Task: estimate the r2SCAN+rVV10 shifted to the HSE06 gap result for NSe$_{2}$ (P1, No. 1).
Answer: refractive index at long wavelengths 2.35, electronic permittivity 5.52, refractive index at 589 nm 2.63, birefringence at long wavelengths 0.645, birefringence at 589 nm 0.955 and onset of direct absorption at 1 per μm 1.80 eV

Task: estimate the r2SCAN+rVV10 shifted to the HSE06 gap result for C$_{10}$H$_{18}$O$_{4}$Pb (P-1, No. 2).
Answer: refractive index at long wavelengths 1.66, electronic permittivity 2.75, refractive index at 589 nm 1.68, birefringence at long wavelengths 0.038, birefringence at 589 nm 0.040 and Abbe number 46

Q: What does r2SCAN shifted to the HSE06 gap give for LiCaAlN2 (P21/c)?
A: The refractive index at long wavelengths is 2.12, the electronic permittivity is 4.50, the refractive index at 589 nm is 2.19, the birefringence at long wavelengths is 0.066, the birefringence at 589 nm is 0.074 and the Abbe number is 24.

Task: estimate the r2SCAN+rVV10 shifted to the HSE06 gap result for C$_{5}$H$_{16}$Cl$_{2}$MgO$_{9}$P$_{2}$ (P-1, No. 2).
Answer: refractive index at long wavelengths 1.58, electronic permittivity 2.50, refractive index at 589 nm 1.59, birefringence at long wavelengths 0.072, birefringence at 589 nm 0.075 and Abbe number 64

Q: What does r2SCAN+rVV10 shifted to the HSE06 gap give for CdS$_{2}$O$_{6}$F$_{2}$ (P-3, No. 147)?
A: The refractive index at long wavelengths is 1.54, the electronic permittivity is 2.37, the refractive index at 589 nm is 1.55, the birefringence at long wavelengths is 0.056, the birefringence at 589 nm is 0.059 and the Abbe number is 80.

Q: What does r2SCAN+U+rVV10 shifted to the HSE06 gap give for Fr3MnCl5 (I4/mcm)?
A: The refractive index at long wavelengths is 1.68, the electronic permittivity is 2.82, the refractive index at 589 nm is 1.70, the birefringence at long wavelengths is 0.001, the birefringence at 589 nm is 0.001 and the Abbe number is 46.

Q: What does r2SCAN shifted to the HSE06 gap give for Ag3Cl2F (I4/mmm)?
A: The refractive index at long wavelengths is 2.00, the electronic permittivity is 4.01, the refractive index at 589 nm is 2.06, the birefringence at long wavelengths is 0.019, the birefringence at 589 nm is 0.024 and the onset of direct absorption at 1 per μm is 4.19 eV.

Task: estimate the r2SCAN+rVV10 shifted to the HSE06 gap result for CaSn2O3 (Pnma).
Answer: refractive index at long wavelengths 2.33, electronic permittivity 5.44, refractive index at 589 nm 2.57, birefringence at long wavelengths 0.076, birefringence at 589 nm 0.207 and onset of direct absorption at 1 per μm 2.51 eV